Computed values

## Al2GeO5 (Cmcm, No. 63)
DFT-r2SCAN results
cell volume V: 315.4 Å³
number of atoms in the cell: 32

## KPtSbO4 (Pnma, No. 62)
DFT-r2SCAN results
volume of the unit cell (Z = 4): 467.3 Å³

## AgScCl4 (Cmmm)
DFT-r2SCAN results
conventional cell volume (Z = 2): 301.0 Å³
volume per atom: 25.08 Å³

## Zr6PtAg (Pm-3, No. 200)
MACE-MPA-0 (machine-learned potential) results
unit cell volume (Z = 1): 165.4 Å³